{"formula": "orthorhombic ZrTiV₄N₂", "sg": "Imma", "xc": "PBEsol", "cell volume [Å³]": 388.4, "number of formula units Z": 4}
{"formula": "α-elemental iron", "xc": "LDA", "cell volume (2 atoms) [Å³]": 20.80}
{"formula": "monoclinic Cd₂HgZnTe₄", "sg": "C2", "xc": "PBEsol+D3(BJ)", "cell volume [Å³]": 497.7, "number of atoms in the cell": 16}
{"formula": "HoU2Ni9", "sg": "R-3m", "xc": "r2SCAN", "cell volume (hexagonal axes, 36 atoms) [Å³]": 493.2}
{"formula": "orthorhombic MnPt₃O₆", "sg": "Cmmm", "xc": "r²SCAN+U", "cell volume (20 atoms) [Å³]": 228.8}
{"formula": "Rh3Zn2In", "sg": "P4/mmm", "xc": "HSE06", "cell volume [Å³]": 86.16, "number of atoms in the cell": 6, "volume per atom [Å³]": 14.36}
{"formula": "tetragonal PdPb₂", "sg": "I4/mcm", "xc": "MACE-MPA-0 (machine-learned potential)", "cell volume (12 atoms) [Å³]": 291.8, "volume per atom [Å³]": 24.31}
{"formula": "orthorhombic CeIn₂", "sg": "Cmmm", "xc": "GAM", "cell volume [Å³]": 171.2, "number of formula units Z": 2, "volume per atom [Å³]": 28.53}
{"formula": "NaTaWN4", "sg": "Pna21", "xc": "r2SCAN", "cell volume [Å³]": 487.5, "number of atoms in the cell": 28}
{"formula": "CuAgIn2S3Te", "sg": "Cm", "xc": "PBEsol", "cell volume (Z = 2) [Å³]": 387.3, "volume per atom [Å³]": 24.21}
{"formula": "double perovskite Ba2ScNbO6", "sg": "Fm-3m", "xc": "SevenNet-0 (machine-learned potential)", "cell volume (40 atoms) [Å³]": 578.8}
{"formula": "MgZn2O3", "sg": "P3m1", "xc": "PET-OMAD-S (machine-learned potential)", "cell volume (Z = 1) [Å³]": 71.05, "volume per atom [Å³]": 11.84}
{"formula": "monoclinic MnNi₂Bi₃S₆", "sg": "C2/m", "xc": "PBEsol", "cell volume (Z = 2) [Å³]": 477.5}
{"formula": "TiCo2Al", "sg": "P4/mmm", "xc": "EAM (force field)", "cell volume [Å³]": 55.49, "number of atoms in the cell": 4}
{"formula": "matlockite-type barium bromide fluoride", "sg": "P4/nmm", "xc": "r²SCAN+rVV10", "cell volume (Z = 2) [Å³]": 149.6, "volume per atom [Å³]": 24.93}
{"formula": "trigonal ordered Ga₀.₅Al₀.₅N", "sg": "P3m1", "xc": "MACE-MPA-0+D3(BJ) (machine-learned potential)", "cell volume (12 atoms) [Å³]": 131.0}
{"formula": "orthorhombic Hg₂PbTe₃", "sg": "Cmc2₁", "xc": "PBEsol", "cell volume (Z = 4) [Å³]": 908.7}
{"formula": "LiMoOsAl", "sg": "F-43m", "xc": "MS0", "cell volume (Z = 4) [Å³]": 217.4}
{"formula": "triclinic ZnCd₄S₃Te₂", "sg": "P1", "xc": "PBEsol", "cell volume (10 atoms) [Å³]": 267.7}
{"formula": "cubic AlGe₂TaO₆", "sg": "Fm3̄m", "xc": "PET-MAD-S 1.6 (machine-learned potential)", "cell volume (40 atoms) [Å³]": 452.5}
{"formula": "CaNi3PtB", "sg": "P6/mmm", "xc": "r2SCAN", "cell volume [Å³]": 157.1, "number of atoms in the cell": 12, "volume per atom [Å³]": 13.09}
{"formula": "tetragonal Cu₃Zn", "sg": "I4/mmm", "xc": "HSE06", "cell volume [Å³]": 99.76, "number of atoms in the cell": 8}
{"formula": "tetragonal Zr₄PdNi", "sg": "I422", "xc": "PET-OMat-S (machine-learned potential)", "cell volume (12 atoms) [Å³]": 232.6}
{"formula": "ordered Hf₀.₅Zr₀.₅O₂", "sg": "Pmn2₁", "xc": "PBEsol", "cell volume (12 atoms) [Å³]": 118.4}
{"formula": "monoclinic Tb₅Te₇", "sg": "C2/m", "xc": "r²SCAN+rVV10", "cell volume (Z = 2) [Å³]": 768.5}
{"formula": "ilmenite-type SnMnO3", "sg": "R-3", "xc": "PET-OMat-S (machine-learned potential)", "cell volume (hexagonal axes) [Å³]": 377.9, "number of atoms in the cell": 30}
{"formula": "hexagonal Ta₂CN", "sg": "P6̄m2", "xc": "r2SCAN", "cell volume (8 atoms) [Å³]": 88.87}
{"formula": "tetragonal Pd₂Ni₂GeTa", "sg": "P4mm", "xc": "PBEsol", "cell volume (Z = 1) [Å³]": 84.74}
{"formula": "monoclinic NiGeSb", "sg": "P2₁/c", "xc": "r²SCAN+rVV10", "cell volume [Å³]": 213.4, "number of atoms in the cell": 12}
{"formula": "CP2O3NF3", "sg": "P1", "xc": "r²SCAN+D4", "cell volume [Å³]": 152.2, "number of formula units Z": 1}
{"formula": "hexagonal Ti₂RhPtGa₂", "sg": "P6̄m2", "xc": "PBEsol", "cell volume (Z = 1) [Å³]": 87.32, "volume per atom [Å³]": 14.55}
{"formula": "tetragonal VFe₆Al", "sg": "P4/mmm", "xc": "r2SCAN", "cell volume (Z = 1) [Å³]": 96.96}